| Compound | Space group | Functional | Result |
|---|---|---|---|
| monoclinic Cs2KAc3Te6 | C2/m | PET-MAD-S 1.6 (machine-learned potential) | unit cell volume 1055 Å³; number of formula units Z 2 |
| triclinic C3H6N8 | P-1 | PET-OMat-S+D3(BJ) (machine-learned potential) | unit cell volume (Z = 2) 296.8 Å³ |
| TlBiO2 | P21/m | r2SCAN | unit cell volume (Z = 2) 170.4 Å³ |
| orthorhombic K2Na4Te5 | Immm | r2SCAN | unit cell volume 735.9 Å³; number of atoms in the cell 22 |
| monoclinic Ni2Mn3O8 | C2/m | PBE | unit cell volume (26 atoms) 259.5 Å³ |
| monoclinic ZnPS3 | C2/m | r²SCAN+D3(BJ) | unit cell volume 393.0 Å³; number of formula units Z 4 |
| tetragonal Pd7SnAs2 | I4/mmm | r2SCAN | unit cell volume (20 atoms) 328.8 Å³ |
| Ca2PdCu3Ge4 | P-4m2 | r2SCAN | unit cell volume 176.5 Å³; number of formula units Z 1; volume per atom 17.65 Å³ |
| tetragonal Ti3VRu8Ni4 | I4/mmm | r2SCAN | unit cell volume 415.5 Å³; number of atoms in the cell 32 |
| monoclinic Na3ReBr2Cl6 | C2/m | r²SCAN+rVV10 | unit cell volume 623.0 Å³; number of formula units Z 2 |
| Y4AsN3 | Pm-3m | PET-OMat-S (machine-learned potential) | unit cell volume (8 atoms) 140.1 Å³; volume per atom 17.52 Å³ |
| γ-gallium selenide | - | SevenNet-0+D3(BJ) (machine-learned potential) | unit cell volume (hexagonal axes) 297.6 Å³; number of atoms in the cell 12 |
| cubic hafnium oxide | Fm-3m | r2SCAN | unit cell volume (Z = 4) 129.5 Å³; volume per atom 10.79 Å³ |
| monoclinic Ti5MoC6 | C2/m | GFN1-xTB (tight binding) | unit cell volume 236.1 Å³; number of atoms in the cell 24; volume per atom 9.837 Å³ |
| tetragonal lutetium nickel borocarbide (LuNi2B2C) | I4/mmm | rev-vdW-DF2 | unit cell volume 125.6 Å³; number of atoms in the cell 12; volume per atom 10.47 Å³ |
| monoclinic MoNiPt6 | C2/m | r2SCAN | unit cell volume (Z = 2) 236.3 Å³ |